First-principles data

MACE-MPA-0 (machine-learned potential) run on Gd2CuPtAl8Ge4 (space group #12) finished: formation enthalpy = -0.5 eV atom⁻¹
DFT (r2SCAN) run on Ra2MgB6O12 (space group R-3) finished: formation enthalpy = -2.8 eV atom⁻¹
r2SCAN+D3(BJ) run on Al3GaTe2SeS (space group #8) finished: formation enthalpy = -0.6 eV atom⁻¹
DFT (r2SCAN) run on LaPd2Al3 (space group #191) finished: formation enthalpy = -0.9 eV atom⁻¹